DFT results

LDA gives ordered Ga₀.₅Al₀.₅As in No. 156 a volume of the unit cell of 178.1 Å³ and a number of atoms in the cell of 8.
r²SCAN gives LuBi2O4I in P4/mmm a unit cell volume (8 atoms) of 146.1 Å³.
GGA-PBEsol gives LaCe2Sn3Bi6 in C2/m a unit cell volume of 670.8 Å³, a number of formula units Z of 2 and a volume per atom of 27.95 Å³.
r²SCAN predicts that the manganese carbide Mn₂C in No. 162 has a unit-cell volume of 93.51 Å³ and a number of formula units Z of 3.
r²SCAN gives the cadmium zinc iodide Cd₂ZnI₆ in No. 162 a volume of the unit cell of 331.9 Å³ and a number of formula units Z of 1.
r2SCAN+U+rVV10 gives WOBr₂ in No. 71 a volume of the unit cell of 181.3 Å³ and a number of atoms in the cell of 8.
SevenNet-l3i5 (machine-learned potential) gives Nb8Pt in I4/mmm a unit cell volume of 326.5 Å³ and a number of formula units Z of 2.
r²SCAN gives LiMnSi in P4/nmm a volume of the unit cell of 93.24 Å³ and a number of formula units Z of 2.
B3LYP predicts that AlCuSeS in No. 24 has a unit cell volume (Z = 4) of 337.6 Å³.
r²SCAN predicts that the magnesium cobalt platinum boride Mg₂Co₅PtB₂ in No. 127 has a volume of the conventional unit cell (20 atoms) of 224.8 Å³.
r2SCAN+rVV10 predicts that the calcium nickel carbide CaNiC₂ in No. 38 has a unit cell volume of 98.53 Å³, a number of formula units Z of 2 and a volume per atom of 12.32 Å³.
rMS-RPBEl gives HfS₂ (hafnium disulphide) in No. 29 a volume of the conventional unit cell (12 atoms) of 238.3 Å³.
r²SCAN gives the magnesium cadmium copper oxide MgCdCu₂O₄ in No. 6 (remark: doubtful) a unit cell volume of 98.86 Å³ and a number of formula units Z of 1.
LDA predicts that ScGe₂GaSe₅ in No. 156 has a unit-cell volume of 191.9 Å³ and a number of formula units Z of 1.
GGA-PBE gives ScAlGa2S6 in R3 a cell volume (hexagonal axes, Z = 3) of 575.7 Å³.
PET-OMat-S (machine-learned potential) gives Li2BaSrBi2 in C2/m a unit-cell volume of 382.5 Å³, a number of formula units Z of 2 and a volume per atom of 31.87 Å³.